| compound | space group | system | theory | remark | result | measured |
|---|---|---|---|---|---|---|
| Pt2AgZn | Pmmm, No. 47 | - | LDA | - | lowest optical phonon at the zone centre (negative if imaginary) 79.58 cm⁻¹ | - |
| α-Cu(IO3)2 | - | - | r2SCAN+U | - | formation energy -0.49 eV per atom | Cu(IO3)2 (monoclinic): formation enthalpy -411 kJ/mol |
| Cs2NaCo(CN)6 | P2_1/c, No. 14 | - | r2SCAN | - | electrons per atom (filled shells, N 2p) 3.6; band centre from the valence band top (filled shells, N 2p) -1.90 eV | - |
| In3Ga2Al2P7 | R3m, No. 160 | - | r2SCAN | - | lowest optical phonon at the zone centre (negative if imaginary) 38.28 cm⁻¹ | - |
| YZr3 | P-6m2, No. 187 | - | PET-OMat-S (machine-learned potential) | - | lowest optical phonon at the zone centre (negative if imaginary) 66.20 cm⁻¹ | - |
| MgLu2O4 | Imma, No. 74 | - | HSE06 | - | elastic Debye temperature 371.2 K | - |
| Ta4NbW4 | I4/mmm, No. 139 | - | r2SCAN | - | shear modulus 69 GPa; Young's modulus 189 GPa | - |
| YAgW2O8 | C2/m | (11-1) surface, ending in Ag over half a plane of O, half a plane of O and O | r2SCAN | - | surface energy 0.77 J/m² | - |
| Li5PO5 | C2/m, No. 12 | - | r2SCAN | doubtful | hole mass (harmonic mean over directions) 1.957 m_e | - |
| KCa(CO3)2 | C2/c, No. 15 | - | r2SCAN | - | volume 13.7 Å³ per atom | - |
| SrLaAuTe2S(130) surface | Cmcm, No. 63 | terminated by Au over S | r2SCAN+rVV10 | - | surface energy 0.49 J/m² | - |
| NbRhIrPt | Pmmm, No. 47 | - | r2SCAN | - | field gradient Vzz (Nb) 1.43 ×10²¹ V/m²; field gradient's asymmetry (Nb) 0.28; quadrupole coupling size (Nb) 11.0 MHz; highest NQR line (Nb) 1.83 MHz; field gradient Vzz (Rh) 2.10 ×10²¹ V/m²; field gradient's asymmetry (Rh) 0.75 | - |
| CaGa2S4 | Fddd, No. 70 | La_Ca center, 8a site at x = 0.12, y = 0.12, z = 0.12, growth conditions giving the lowest defect formation energy | r2SCAN with HSE06 band edges | further charges may be stable | formation energy with Fermi level at valence band top (charge +1) -2.03 eV | - |
| ZrSSe | R-3m, No. 166 | - | r2SCAN+D3(BJ) | - | lowest optical phonon at the zone centre (negative if imaginary) 21.49 cm⁻¹ | - |
| Ag3Zn2Ga3 | P-1, No. 2 | - | r2SCAN | - | mean Bader charge (Ag) -0.22 e; mean Bader charge (Zn) 0.15 e; mean Bader charge (Ga) 0.12 e | - |
| Li2TeO3 | C2/c, No. 15 | conduction electrons | HSE06 with spin–orbit coupling | - | Seebeck coefficient at 300 K (doping 1e+18 per cm³) -626 μV/K; Seebeck coefficient at 300 K (doping 1e+19 per cm³) -427 μV/K; Seebeck coefficient at 300 K (doping 1e+20 per cm³) -230 μV/K; Seebeck coefficient at 300 K (doping 1e+21 per cm³) -52 μV/K | - |
| La4Ni2Zn3 | P2/m, No. 10 | - | r2SCAN | - | elastic constant (C46) -3.9 GPa | - |
| Zr4Co7Si6 | Im-3m, No. 229 | - | r2SCAN | - | largest atomic moment 0.37 μB; magnetisation 0.04 T; size of the spin polarisation at Fermi level 63 %; lead of parallel spins over the best other order 10 meV per magnetic atom | - |
| ThIr2Ge2 | P4/nmm, No. 129 | - | r2SCAN | - | bulk modulus 189 GPa | - |
| UWO5 | P222_1, No. 17 | - | r2SCAN+U | - | electron mass (along b) 7.3 m_e; electron mass (along c) 11 m_e; electron mass (along a) 17 m_e | - |
| Mg5InAl | C2/c, No. 15 | - | r2SCAN | - | plasma frequency 5.97 eV; rms Fermi velocity 9.33 ×10⁵ m/s; resistivity times mean free path 13.9 ×10⁻¹⁶ Ω m²; lowest plasma frequency 5.57 eV; highest plasma frequency 6.28 eV; resistivity times mean free path along best axis 12.7 ×10⁻¹⁶ Ω m² | - |
| chalcopyrite MgSiN2 | I-42d, No. 122 | - | diffusion Monte Carlo on cohesion (with LDA's fixed nodes) | - | cohesive energy by diffusion Monte Carlo 5.318 eV per atom | - |
| ZrMn2FeIr4Ga2 | P4/mmm, No. 123 | - | r2SCAN | the magnetic order is undecided | net magnetic moment 0.23 μB per atom | - |
| infinite-layer SrFeO2 | P4/mmm, No. 123 | - | r2SCAN | - | density 5.31 g/cm³; energy above competing phases 71 meV/atom; cohesive energy 5.28 eV/atom | - |
| VH2 on α-Ga2O3(11-20) | - | - | r2SCAN with HSE06 band edges | this method failed its lab check | electron barrier 0.73 eV; hole barrier 3.89 eV | - |
| orthorhombic Ag2SO4 | Fddd | F on O's site | r2SCAN with HSE06 band edges | - | transition level above valence band (+1/-1) 1.74 eV; transition level below conduction band (+1/-1) 1.27 eV | - |
| TlNa4Cl5 | Immm, No. 71 | - | r2SCAN | - | mean electron effective mass 0.97 electron masses | - |
| double perovskite Ba2LuNbO6 | - | - | r2SCAN | - | highest NQR line (O) 0.106 MHz | - |
| C14H18BrNO3 | P-1 | - | r2SCAN+rVV10 | - | electron mass (at 2° from b) 6.0 m_e; electron mass (at 5° from c) 16 m_e | - |
| LaIrCuAl5 | Imm2 | - | r2SCAN | - | interband ε2 (0.5 eV) 53; interband ε2 (0.75 eV) 42; interband ε2 (1 eV) 38; interband ε2 (1.25 eV) 25; interband ε2 (1.5 eV) 25; interband ε2 (2 eV) 24 | - |
| La15GdO24 | C2 | - | r2SCAN | without LO-TO splitting | highest zone-center phonon frequency 518 cm⁻¹ | - |
| ScTi4Pt5 | P4/mmm, No. 123 | - | r2SCAN | - | volume 15.7 Å³ per atom | - |